Computed values

Q: What does WC give for a neutral Ni-site vacancy (V(Ni)) (4-fold site) in Ni₃PtSr₂Sb₄ (#115) (cell size N_atoms = 30)?
A: The mean density of states in a window of roughly ±0.4 eV centred on EF is 0.550 states/eV per atom.

Q: What does DFT (r2SCAN) give for HfPd14Al (P4/mmm)?
A: The ωp is 4.13 eV, the √⟨v_F²⟩ is 3.32 ×10⁵ m/s, the bulk resistivity × electron mean free path is 11.6 ×10⁻¹⁶ Ω m², the lowest plasma frequency ωp is 3.71 eV, the maximum plasma frequency is 4.32 eV and the resistivity × MFP along the best axis is 10.9 ×10⁻¹⁶ Ω m².

Task: estimate the DFT (r2SCAN) result for a K₄UO₁₀P₂(001) slab (#137).
Answer: E_vac − E_VBM 5.54 eV

Q: What does an optimally tuned hybrid (PBE-based, with a spin-orbit correction) give for SrAuO2 (C2/m)?
A: The excess of the minimum direct energy gap over Eg as predicted by the optimally tuned hybrid is 0.00 eV.

Task: estimate the DFT (r2SCAN) result for Rh₃TaLa₂Ge₄ (#115).
Answer: E_f -0.79 eV atom⁻¹

Task: estimate the DFT-PBEsol result for HfBa₂O₄ (#139).
Answer: cell volume per atom 16.3 Å³/atom

Task: estimate the DFT (r2SCAN) result for FeAgCa₂O₃Se (#129) (remark: has imaginary modes; without LO-TO splitting).
Answer: highest optical phonon frequency at Γ 685 cm^-1

Q: What does DFT (r2SCAN) give for niobium gallium carbide MAX phase (#194)?
A: The occupation n_2p per C atom is 3.1 and the centre of gravity of the occupied C 2p states with respect to the Fermi energy is -4.76 eV.

Q: What does the RPA on the rivals' mixture (on r2SCAN's orbitals) give for Ti3SnO8 (P2)?
A: The energy relative to the competing phase assemblage in the random-phase approximation is 5 meV/atom.

Q: What does r2SCAN+rVV10 with HSE06 band edges give for orthorhombic AlInN₂(110) [wurtzite (10-10)] deposited on orthorhombic Cs₂S(101)?
A: The valence-band offset (film minus the substrate) is -1.19 eV and the conduction-band offset (film minus the substrate) is -1.89 eV.

Task: estimate the DFT-PBEsol result for a Zn₄HgTe₅(100) slab (#44) (slab thickness = 8.7 Å).
Answer: E_vac − E_VBM 5.14 eV

Task: estimate the DFT (r2SCAN) result for ZrTiAs (I4/mmm).
Answer: root mean square atomic displacement (Zr, ∥ c, 298 K) 0.060 Å, rms thermal displacement of Zr atoms normal to the c axis at 298 K 0.063 Å, root mean square atomic displacement (Ti, ∥ c, 298 K) 0.060 Å, rms thermal displacement of Ti atoms normal to the c axis at 298 K 0.072 Å, root mean square atomic displacement (As, ∥ c, 298 K) 0.062 Å and rms thermal displacement of As atoms normal to the c axis at 298 K 0.062 Å